We ran r2SCAN+U on Cr1 O8 Tl3 (I-42m) and found that its unit cell volume is 374.2 Å³ and its number of formula units Z is 2. When Al8 As5 P3 (R3m) is calculated with GGA-PBEsol, the unit cell volume (hexagonal axes) is 1055 Å³, the number of formula units Z is 3 and the volume per atom is 21.97 Å³. We ran optB86b-vdW on PbBi2O4 (lead bismuth oxide) (P21) and found that its unit cell volume (Z = 8) is 1021 Å³. When Pb2VBr6 (R-3) is calculated with r2SCAN+U+rVV10, the unit cell volume (hexagonal axes, Z = 3) is 843.8 Å³. When Rb2NaMgF6 (Fm-3m) is calculated with PET-MAD-S 1.6 (machine-learned potential), the unit cell volume (40 atoms) is 603.8 Å³. We ran r²SCAN on Cu2GaAl3 (P-4m2) and found that its unit cell volume is 94.02 Å³ and its number of atoms in the cell is 6. When germanium dioxide (C2/m) is calculated with rigid-ion Morse (force field), the unit cell volume (Z = 6) is 178.2 Å³ and the volume per atom is 9.898 Å³. When Ge1 In2 Mg1 O6 (P-6m2) is calculated with LDA, the unit cell volume is 115.1 Å³ and the number of atoms in the cell is 10. When Y2CdGe2 (yttrium cadmium germanide) (P4/mbm) is calculated with r²SCAN, the unit cell volume is 223.6 Å³, the number of formula units Z is 2 and the volume per atom is 22.36 Å³. We ran PET-OMat-S (machine-learned potential) on FePt2Cu (P4/mmm) and found that its unit cell volume (Z = 1) is 56.05 Å³ and its volume per atom is 14.01 Å³. We ran optB88-vdW on Ti2SSeTe2 (Pm) and found that its unit cell volume is 149.0 Å³ and its number of atoms in the cell is 6. We ran GGA-PBEsol on YSn2 (I41/amd) and found that its unit cell volume (Z = 8) is 606.7 Å³. When ZnBeSe2 (I-42d) is calculated with PBEsol+D3, the unit cell volume is 303.4 Å³ and the number of formula units Z is 4. We ran r²SCAN on TiMo3 intermetallic (Fm-3m) and found that its unit cell volume (Z = 4) is 249.7 Å³. We ran PBE+U on Ba5TbV4O15 (barium terbium vanadium oxide) (P1) and found that its unit cell volume (25 atoms) is 345.8 Å³. We ran PET-OMAD-S (machine-learned potential) on TaP (I41md) and found that its unit cell volume is 123.6 Å³ and its number of atoms in the cell is 8.